Simulation summary

Formula	Symmetry	Functional	Remark	Result
P-3m1 PtSe2(0001) on F-43m BAs(110)	-	r2SCAN+rVV10 with HSE06 band edges	this method failed a lab check: a barrier's change between two metals on one substrate	barrier height ΦBn 1.33 eV; barrier height ΦBp 0.420 eV
LiCa2C3H	P4/mbm	r2SCAN	-	B0 80 GPa